{"compound": "tetragonal Ti6NiCd2", "space_group": "I4/mmm", "method": "r2SCAN meta-GGA", "cell volume V (18 atoms) [Å³]": 306.2}
{"compound": "orthorhombic Mn3Zn2Ge5", "space_group": "Cmcm", "method": "r2SCAN meta-GGA", "unit cell volume [Å³]": 686.0, "number of atoms in the cell": 40}
{"compound": "rhombohedral KBa2TlI6", "space_group": "R3", "method": "r2SCAN+D4", "cell volume V (hexagonal axes, 30 atoms) [Å³]": 1561}
{"compound": "triclinic Cu4Si2Te5Se", "space_group": "P1", "method": "GGA-PBEsol", "unit cell volume [Å³]": 294.7, "number of atoms in the cell": 12}
{"compound": "YFe4Al", "space_group": "F-43m", "method": "r2SCAN meta-GGA", "cell volume (Z = 4) [Å³]": 360.0}
{"compound": "orthorhombic MgMnF4", "space_group": "Cmmm", "method": "RPBE", "unit-cell volume [Å³]": 155.1, "number of atoms in the cell": 12, "volume per atom [Å³]": 12.92}
{"compound": "orthorhombic Cr2WO6", "space_group": "Pbcn", "method": "r2SCAN+U", "cell volume [Å³]": 369.0, "number of atoms in the cell": 36, "volume per atom [Å³]": 10.25}
{"compound": "XeF2", "space_group": "I4/mmm", "method": "rVV10", "volume of the unit cell [Å³]": 122.1, "number of atoms in the cell": 6}
{"compound": "Ga3NO3", "space_group": "P63/m", "method": "PET-OMAD-S (machine-learned potential)", "unit cell volume (14 atoms) [Å³]": 183.4}
{"compound": "hexagonal Pd2Si3", "space_group": "P63/mmc", "method": "r2SCAN+rVV10", "cell volume (Z = 2) [Å³]": 156.6}
{"compound": "hexagonal V4GaC3", "space_group": "P63/mmc", "method": "r2SCAN meta-GGA", "volume of the unit cell (16 atoms) [Å³]": 165.3, "volume per atom [Å³]": 10.33}
{"compound": "Sr2TiSnO6", "space_group": "P4/mbm", "method": "optB88-vdW", "volume of the unit cell (20 atoms) [Å³]": 256.3}
{"compound": "rhombohedral NaAgClBr", "space_group": "R3m", "method": "PET-MAD-S 1.6 (machine-learned potential)", "cell volume (hexagonal axes) [Å³]": 282.8, "number of formula units Z": 3}
{"compound": "tetragonal TaCo2Ag", "space_group": "P4/mmm", "method": "GGA-PBEsol", "conventional cell volume [Å³]": 52.46, "number of atoms in the cell": 4}
{"compound": "BaSr3Ni", "space_group": "Pmn21", "method": "r2SCAN+rVV10", "unit cell volume (Z = 2) [Å³]": 450.4, "volume per atom [Å³]": 45.04}
{"compound": "beta-magnesium chloride", "method": "r2SCAN+rVV10", "unit cell volume [Å³]": 66.24, "number of atoms in the cell": 3, "volume per atom [Å³]": 22.08}
{"compound": "tetragonal Mg2CuGaSe4", "space_group": "I-42m", "method": "BEEF-vdW", "cell volume [Å³]": 403.0, "number of atoms in the cell": 16}
{"compound": "monoclinic Mg4PdO6", "space_group": "C2/m", "method": "r2SCAN meta-GGA", "volume of the unit cell [Å³]": 451.4, "number of formula units Z": 4}
{"compound": "Ga3AlSbAs3", "space_group": "Cm", "method": "PET-OMAD-S (machine-learned potential)", "volume of the conventional unit cell [Å³]": 386.4, "number of atoms in the cell": 16}
{"compound": "orthorhombic Zr2VW3", "space_group": "Cmmm", "method": "GGA-PBE", "unit-cell volume (Z = 2) [Å³]": 206.3}
{"compound": "monoclinic Ba2Mg3Pt2", "space_group": "C2/m", "method": "r2SCAN meta-GGA", "cell volume [Å³]": 371.1, "number of formula units Z": 2}
{"compound": "cubic MgCuF3", "space_group": "Pm-3m", "method": "GGA-PBEsol", "cell volume (5 atoms) [Å³]": 57.05, "volume per atom [Å³]": 11.41}
{"compound": "monoclinic CsTb5S8", "space_group": "C2/m", "method": "r2SCAN+rVV10", "volume of the conventional unit cell [Å³]": 760.8, "number of formula units Z": 2, "volume per atom [Å³]": 27.17}
{"compound": "orthorhombic AlGa2N2P", "space_group": "Imm2", "method": "SevenNet-l3i5 (machine-learned potential)", "conventional cell volume (Z = 2) [Å³]": 165.1}